First-principles data

| formula | space group | method | result |
|---|---|---|---|
| Mg-Sc-Pd-Ga compound MgScPd₄Ga₂ | R3̄m | GGA-PBEsol | volume of the unit cell (hexagonal axes, Z = 3) 364.0 Å³; volume per atom 15.16 Å³ |
| cobalt boride CoB | P6₃/mmc | MS-PBEl | volume of the conventional unit cell (Z = 2) 32.06 Å³ |
| Mn3Pd | Pmm2 | DFT-LDA | unit-cell volume 44.45 Å³; number of formula units Z 1; volume per atom 11.11 Å³ |
| cobalt aluminum silicide Co₂Al₂Si | P3̄m1 | DFT-LDA | unit-cell volume 61.88 Å³; number of formula units Z 1; volume per atom 12.38 Å³ |
| bcc La | - | PET-OMat-S (machine-learned potential) | volume of the conventional unit cell (2 atoms) 77.06 Å³; volume per atom 38.53 Å³ |
| Ba-Pt-Ga compound BaPtGa₃ | I4mm | TM | cell volume V 212.3 Å³; number of atoms in the cell 10 |
| Ba₂GeSi | Amm2 | r2SCAN meta-GGA | volume of the conventional unit cell (8 atoms) 258.6 Å³ |
| monoclinic MoO₂ | P2₁/c | BEEF-vdW | unit cell volume (Z = 4) 135.4 Å³; volume per atom 11.28 Å³ |